formula & symmetry & method & remark & average electron effective mass [m_0] \\
\hline
CsYVCl6 & P312 & r2SCAN+U+rVV10 & - & 4.80 \\
C4H9NO3 & P212121 & r2SCAN+rVV10 & - & 16.00 \\
SrZn2Cl2F4 & Cm & DFT-PBEsol & - & 0.47 \\
MgTiF6 & Fm-3m & DFT-PBEsol & doubtful & 5.68 \\
NaRhSe2 & P-3m1 & DFT-r2SCAN & - & 0.34 \\
Sr2CaMgCd2Sb2As2 & Cm & HLE16 & - & 0.39 \\
orthorhombic MgSiN2 & Pna21 & DFT-r2SCAN & - & 0.37 \\
Bi14Mo5O36 & C2 & DFT-r2SCAN & - & 7.70 \\